Calculated properties

We ran r²SCAN+rVV10 on AsCsLi2 (space group Pmmn, No. 59) and found that its mean net atomic charge of Cs from Bader analysis is 0.66 e, its mean net atomic charge of Li from Bader analysis is 0.85 e and its mean net atomic charge of As from Bader analysis is -2.37 e. We ran r²SCAN on Al3PdSi2Sr3 (space group P-62m, No. 189) and found that its mean net atomic charge of Sr from Bader analysis is 1.29 e, its mean net atomic charge of Pd from Bader analysis is -1.84 e, its mean net atomic charge of Al from Bader analysis is 0.55 e and its mean net atomic charge of Si from Bader analysis is -1.84 e. When Au12CuPd3 (space group P4/mmm, No. 123) is calculated with r²SCAN, the mean net atomic charge of Pd from Bader analysis is 0.08 e, the mean net atomic charge of Cu from Bader analysis is 0.44 e and the mean net atomic charge of Au from Bader analysis is -0.06 e. When Al3Ba3In2 (space group P63/mmc, No. 194) is calculated with r²SCAN, the mean net atomic charge of Ba from Bader analysis is 1.10 e, the mean net atomic charge of In from Bader analysis is -1.29 e and the mean net atomic charge of Al from Bader analysis is -0.25 e. We ran r²SCAN on Cl8Li5Sc (space group Cmmm, No. 65) and found that its mean net atomic charge of Li from Bader analysis is 0.92 e, its mean net atomic charge of Sc from Bader analysis is 2.02 e and its mean net atomic charge of Cl from Bader analysis is -0.82 e. When MgPt3Si4Sr2 (space group P-4m2, No. 115) is calculated with r²SCAN, the mean net atomic charge of Sr from Bader analysis is 1.38 e, the mean net atomic charge of Mg from Bader analysis is 1.56 e, the mean net atomic charge of Pt from Bader analysis is -1.74 e and the mean net atomic charge of Si from Bader analysis is 0.22 e. We ran r²SCAN on BaO8Si2U (space group Cmcm, No. 63) and found that its mean net atomic charge of Ba from Bader analysis is 1.72 e, its mean net atomic charge of U from Bader analysis is 3.07 e, its mean net atomic charge of Si from Bader analysis is 3.35 e and its mean net atomic charge of O from Bader analysis is -1.44 e. We ran r²SCAN+U on CeMo2SbO9 (space group C2/c) and found that its mean net atomic charge of Ce from Bader analysis is 2.32 e, its mean net atomic charge of Mo from Bader analysis is 2.78 e, its mean net atomic charge of Sb from Bader analysis is 2.02 e and its mean net atomic charge of O from Bader analysis is -1.10 e. When BaCl3In (space group P21/m, No. 11) is calculated with r²SCAN+rVV10, the mean net atomic charge of Ba from Bader analysis is 1.60 e, the mean net atomic charge of In from Bader analysis is 0.78 e and the mean net atomic charge of Cl from Bader analysis is -0.79 e. We ran r²SCAN+U on B2Ca2MnO6 (space group P-1, No. 2) and found that its mean net atomic charge of Ca from Bader analysis is 1.63 e, its mean net atomic charge of Mn from Bader analysis is 1.56 e, its mean net atomic charge of B from Bader analysis is 2.39 e and its mean net atomic charge of O from Bader analysis is -1.60 e. When InMg8Rh2 (space group C2/m, No. 12) is calculated with r²SCAN, the mean net atomic charge of Mg from Bader analysis is 1.38 e, the mean net atomic charge of Rh from Bader analysis is -4.15 e and the mean net atomic charge of In from Bader analysis is -2.76 e. When As2Te2S (space group P-1) is calculated with r²SCAN+rVV10, the mean net atomic charge of As from Bader analysis is 0.36 e, the mean net atomic charge of Te from Bader analysis is -0.05 e and the mean net atomic charge of S from Bader analysis is -0.61 e. When Cl5Cs2Rb3 (space group C2/m, No. 12) is calculated with r²SCAN+rVV10, the mean net atomic charge of Cs from Bader analysis is 0.86 e, the mean net atomic charge of Rb from Bader analysis is 0.85 e and the mean net atomic charge of Cl from Bader analysis is -0.85 e. We ran r²SCAN+rVV10 on ZnIn2Bi (space group P4/mmm) and found that its mean net atomic charge of Zn from Bader analysis is -0.09 e, its mean net atomic charge of In from Bader analysis is 0.12 e and its mean net atomic charge of Bi from Bader analysis is -0.16 e. When Sr2RuAuN (space group P4/mmm) is calculated with r²SCAN, the mean net atomic charge of Sr from Bader analysis is 1.40 e, the mean net atomic charge of Ru from Bader analysis is -0.21 e, the mean net atomic charge of Au from Bader analysis is -1.16 e and the mean net atomic charge of N from Bader analysis is -1.42 e. When AsCsRb (space group Pmma, No. 51) is calculated with r²SCAN+rVV10, the mean net atomic charge of Cs from Bader analysis is 0.64 e, the mean net atomic charge of Rb from Bader analysis is 0.69 e and the mean net atomic charge of As from Bader analysis is -1.33 e. When AgMnNpS4 (space group Imma, No. 74) is calculated with r²SCAN, the mean net atomic charge of Ag from Bader analysis is 0.47 e, the mean net atomic charge of Mn from Bader analysis is 1.33 e, the mean net atomic charge of Np from Bader analysis is 2.03 e and the mean net atomic charge of S from Bader analysis is -0.96 e. We ran r²SCAN on Cu7Ga3La2 (space group P2/m, No. 10) and found that its mean net atomic charge of La from Bader analysis is 1.44 e, its mean net atomic charge of Cu from Bader analysis is -0.32 e and its mean net atomic charge of Ga from Bader analysis is -0.22 e. When V2FeGa (space group F-43m) is calculated with r²SCAN, the mean net atomic charge of V from Bader analysis is 0.58 e, the mean net atomic charge of Fe from Bader analysis is -0.61 e and the mean net atomic charge of Ga from Bader analysis is -0.55 e. When F4SnZn (space group C2/c, No. 15) is calculated with r²SCAN, the mean net atomic charge of Zn from Bader analysis is 1.50 e, the mean net atomic charge of Sn from Bader analysis is 1.65 e and the mean net atomic charge of F from Bader analysis is -0.79 e. We ran r²SCAN+U+rVV10 on Br6In2MgMn (space group P-1, No. 2) and found that its mean net atomic charge of Mg from Bader analysis is 1.72 e, its mean net atomic charge of Mn from Bader analysis is 1.38 e, its mean net atomic charge of In from Bader analysis is 0.77 e and its mean net atomic charge of Br from Bader analysis is -0.77 e. We ran r²SCAN+U+rVV10 on CoBr2·6H2O (space group C2/m, No. 12) and found that its mean net atomic charge of Co from Bader analysis is 1.38 e, its mean net atomic charge of O from Bader analysis is -1.25 e, its mean net atomic charge of H from Bader analysis is 0.62 e and its mean net atomic charge of Br from Bader analysis is -0.69 e. When Ba2GeTe2F2 (space group P-4m2) is calculated with r²SCAN+rVV10, the mean net atomic charge of Ba from Bader analysis is 1.56 e, the mean net atomic charge of Ge from Bader analysis is 0.45 e, the mean net atomic charge of Te from Bader analysis is -0.92 e and the mean net atomic charge of F from Bader analysis is -0.86 e. When N3Sc2Zr (space group Immm, No. 71) is calculated with r²SCAN, the mean net atomic charge of Sc from Bader analysis is 1.81 e, the mean net atomic charge of Zr from Bader analysis is 2.15 e and the mean net atomic charge of N from Bader analysis is -1.93 e.